formula  symmetry  method  remark  bulk/shear modulus ratio  longitudinal acoustic velocity [km/s]  speed of sound (transverse waves) [km/s]  average speed of sound [km/s]  Debye temperature [K]  minimum lattice thermal conductivity [W m-1 K-1]
KHgI3·H2O  Pna21  r2SCAN+rVV10  -  2.42  2.07  1.07  1.19  117  0.25
RbEr$_{2}$Cu$_{3}$S$_{5}$  Cmcm  DFT (r2SCAN)  -  1.67  4.39  2.53  2.81  308  0.71
Mg$_{3}$Rh$_{3}$Sb  R$\bar{3}$m  DFT (r2SCAN)  metallic, and in good metals electrons carry most of the heat  2.14  5.26  2.82  3.15  365  0.92
ZnZr$_{4}$N$_{3}$  P6$_{3}$/mmc  DFT (r2SCAN)  metallic, and in good metals electrons carry most of the heat  1.82  6.70  3.78  4.20  517  1.4
Sc$_{2}$V$_{2}$Ge$_{2}$C  I4/mmm  DFT (r2SCAN)  metallic, and in good metals electrons carry most of the heat  1.46  6.64  3.97  4.39  521  1.3
Ru$_{3}$RhGa$_{4}$  Pmmm  DFT (r2SCAN)  metallic, and in good metals electrons carry most of the heat  2.20  5.83  3.10  3.46  433  1.2
ScV$_{4}$Ru$_{5}$  P4/mmm  DFT (r2SCAN)  metallic, and in good metals electrons carry most of the heat  2.32  6.27  3.28  3.67  454  1.2
Ca$_{8}$Al  I4/mmm  DFT (r2SCAN)  metallic, and in good metals electrons carry most of the heat  1.65  4.69  2.71  3.01  268  0.50
GaF2  C2/c  DFT (r2SCAN)  -  1.48  4.11  2.45  2.72  341  0.89
FeSeS  P2/m  DFT (r2SCAN)  -  1.23  6.80  4.25  4.68  565  1.4
La$_{2}$YScO$_{6}$  P2$_{1}$/c  DFT (r2SCAN)  -  2.14  6.55  3.51  3.92  481  1.3
SrCa$_{6}$Mg$_{5}$  Cmmm  DFT (r2SCAN)  metallic, and in good metals electrons carry most of the heat  2.01  4.53  2.48  2.76  254  0.50
Ir$_{2}$ZnAl$_{8}$  C2/m  DFT (r2SCAN)  metallic, and in good metals electrons carry most of the heat  1.85  5.95  3.33  3.71  444  1.1
NiWO$_{4}$  C2/m  r2SCAN+U  -  2.63  5.67  2.85  3.20  411  1.2
BaCuSi  P2$_{1}$3  DFT (r2SCAN)  metallic, and in good metals electrons carry most of the heat  2.12  4.13  2.22  2.48  255  0.57
SnVSe$_{2}$  P$\bar{6}$m2  DFT (r2SCAN)  metallic, and in good metals electrons carry most of the heat  2.18  3.76  2.01  2.24  236  0.54